DFT results

triclinic Cs4PaO5 in P-1, no. 2 | DFT (r2SCAN) | energy above the convex hull: 4 meV per atom | atomisation energy per atom: 4.59 eV atom⁻¹ | ρ: 5.85 g cm⁻³ | energy of formation including the spin-orbit interaction: -2.292 eV atom⁻¹
tetragonal Rb2Pa2O5F2 in I4/mmm, no. 139 | DFT (r2SCAN) | energy above the convex hull: 34 meV per atom | atomisation energy per atom: 6.23 eV atom⁻¹ | ρ: 5.81 g cm⁻³ | energy of formation including the spin-orbit interaction: -3.498 eV atom⁻¹
scheelite-type YAsO4 in I41/a | DFT (r2SCAN) | energy above the convex hull: 7 meV per atom | atomisation energy per atom: 5.67 eV atom⁻¹ | ρ: 5.41 g cm⁻³ [experiment: YAsO4 (chernovite, I41/amd): density 4.87 g/cm³]
rhombohedral Rb3Ru2O6 in R3, no. 146 | DFT (r2SCAN) | energy above the convex hull: 0.0 meV per atom | atomisation energy per atom: 4.34 eV atom⁻¹ | ρ: 4.81 g cm⁻³
monoclinic RbNdW2O8 in C2/c, no. 15 | DFT (r2SCAN) (remark: 4f levels left out) | energy above the convex hull: 0.0 meV per atom | ρ: 7.14 g cm⁻³ | energy of formation including the spin-orbit interaction: -2.731 eV atom⁻¹
orthorhombic CaZn2(O2)(PO4)2 in Pbcn, no. 60 | DFT (r2SCAN) | energy above the convex hull: 35 meV per atom | atomisation energy per atom: 4.81 eV atom⁻¹ | ρ: 3.20 g cm⁻³
monoclinic ZrS2I2 in C2/m, no. 12 | r²SCAN+rVV10 | energy above the convex hull: 12 meV per atom | atomisation energy per atom: 4.12 eV atom⁻¹ | ρ: 4.31 g cm⁻³ | energy of formation including the spin-orbit interaction: -1.100 eV atom⁻¹
monoclinic Ca2HfTiO6 in P21/c, no. 14 | DFT (r2SCAN) | energy above the convex hull: 12 meV per atom | atomisation energy per atom: 6.76 eV atom⁻¹ | ρ: 5.61 g cm⁻³ | energy of formation including the spin-orbit interaction: -3.538 eV atom⁻¹